First-principles data

We ran LDA on AlGaTe2 in Cm (remark: doubtful) and found that its mean electron effective mass is 0.27 m_e. We ran r²SCAN+rVV10 on monoclinic CsBe2Cl5 (cesium beryllium chloride) in #5 and found that its mean electron effective mass is 0.55 m_e. When monoclinic SnZnS2 (tin zinc sulfide) in #5 is calculated with optB88-vdW, the mean electron effective mass is 0.49 m_e. We ran r2SCAN on tetragonal Mg2ZnN2 (magnesium zinc nitride) in #139 and found that its mean electron effective mass is 0.44 m_e. When rhombohedral In3Ga2Al2P7 (indium gallium aluminum phosphide) in #160 is calculated with MS-PBEl, the mean electron effective mass is 0.21 m_e. When CsRbGeBr4 in I4mm is calculated with LDA, the mean electron effective mass is 0.19 m_e. When tetragonal YbFCl in #129 (3 GPa) is calculated with SCAN, the mean electron effective mass is 0.47 m_e. When orthorhombic sulfur in #63 (4.5 GPa) is calculated with vdW-DF2, the mean electron effective mass is 0.52 m_e. When monoclinic Cs2TeBr4I2 in #12 is calculated with PBEsol (remark: doubtful: it relaxed to a cell whose proportions differ from the given one's by over 8%), the mean electron effective mass is 0.32 m_e. When monoclinic Sr2Rh3O8 (strontium rhodium oxide) in #12 is calculated with r2SCAN, the mean electron effective mass is 5.40 m_e. When monoclinic CoZnRb3Cs3O5 in #8 is calculated with r²SCAN+U, the mean electron effective mass is 0.43 m_e. We ran HSE06+SOC on hexagonal GeSb4Te7 in P-3m1 and found that its mean electron effective mass is 0.10 m_e.